Simulation summary

r²SCAN with spin–orbit coupling run on triclinic BaAg₂SnTeS₃ (space group P1, #1) (remark: The undoped crystal's own electrons and holes change the coefficient by 10 μV/K or more up to 10¹⁸ per cm³ at 900 K, and the second set's often at heavier doping and lower temperature too. Those values hang on the gap, and on giving electrons and holes the same relaxation time. r2SCAN usually makes a gap too narrow. HSE06 gives these bands a gap of 1.31 eV) finished: intrinsic Seebeck coefficient at 600 K = -36 μV K⁻¹, intrinsic Seebeck coefficient at 900 K = 100 μV K⁻¹
DFT-r2SCAN run on MgZn2F6 (space group P-31m), at 300 K finished: κ_L along a = 6.1 W/mK, lattice contribution to the b-axis thermal conductivity = 6.1 W/mK, κ_L,c = 6.0 W/mK
DFT-r2SCAN run on MnAgAu2 (space group Fm-3m) finished: free-carrier plasma energy without interband screening = 6.15 eV, Q_LSP (−ε′/ε″) at 633 nm = 0.77, solar absorptance of an opaque sample = 27 %, visible transmittance T_vis at a film thickness of 10 nm = 31 %, mean ε2 over 800–2500 nm (interband only, no Drude term) = 49
r²SCAN+rVV10 and r²SCAN run on monoclinic K₂NaBP₂ (space group C2/m, #12) finished: Frohlich constant for electrons = 3.35, electron polaron binding energy E_p = 93 meV, polaron mass for electrons = 3.3 mₑ, valence-band Fröhlich constant = 3.75, polaron binding energy for holes = 104 meV, hole polaron effective mass = 4.9 mₑ
r²SCAN+rVV10 shifted to the HSE06 gap run on orthorhombic Sr₂ScAlTe₅ (strontium scandium aluminum telluride) (space group Cmc2₁, #36) finished: calculated energy difference ΔE (absorption onset minus band gap) = 0.34 eV, photon energy at which the direct absorption coefficient reaches 10 μm⁻¹ = 2.70 eV, direct contribution to the absorption coefficient at 589 nm = 2.2 per μm, limiting efficiency of a 0.5-micrometre-thick solar cell based on the direct absorption spectrum = 18.4 %
HSE06 with spin–orbit coupling run on AuRhS2 (space group R-3m), electrons finished: maximum PF/τ at room temperature = 17 ×10¹⁰ W/(m K² s), maximum PF/τ at 600 K = 49 ×10¹⁰ W/(m K² s), maximum PF/τ at 900 K = 96 ×10¹⁰ W/(m K² s)
r²SCAN with HSE06 band edges run on tetragonal strontium trisulfide (SrS₃) (space group P-42₁m, #113), F atom occupying a S lattice site (F_{S}), on the 4e position, fractional coordinates 0.18, 0.68, 0.47 finished: ZPL (e⁻ capture at q = 0) = 1.67 eV, relaxation energy for electron capture in charge state 0 = 0.69 eV, photoluminescence peak energy for radiative recombination of a conduction-band electron with the defect in charge state 0 = 0.97 eV, emission bandwidth at room temperature for electron capture by a center of charge 0 = 0.47 eV
DFT-HSE06 run on KAuF6 (space group R-3), on the lattice of RbAuF6 finished: calculated smallest direct gap = 4.478 eV
DFT-r2SCAN run on rhombohedral Pr₂Co₁₅Ga₂ intermetallic (space group R-3m, #166) finished: EFG V_zz (Ga) = 1.63 ×10²¹ V/m², η of the EFG at Ga = 0.00, magnitude of the Ga quadrupole coupling constant = 6.75 MHz, highest ν_NQR(Ga) = 3.37 MHz
DFT-r2SCAN run on rhombohedral Ba₂CuZn₆Al intermetallic (space group R-3m, #166) finished: DOS at the Fermi level = 0.49 per eV per atom
DFT-HSE06 run on trigonal In₂AlPAs₂ (space group P3m1, #156), at a pressure of 3 GPa finished: calculated energy band gap = 1.4 eV
r²SCAN with HSE06 band edges run on monoclinic Cu₂CdSiSe₃S (space group Cm, #8), Se vacancy (V_{Se}), 2a site at x = 0.64, y = 0, z = 0.22, growth conditions giving the lowest defect formation energy finished: E_form at the VBM (q = +2) = 1.40 eV, E_form at the VBM (q = +1) = 2.23 eV, E_form at the VBM (q = 0) = 2.00 eV, E_form at the VBM (q = -1) = 3.54 eV, E_form at the VBM (q = -2) = 5.33 eV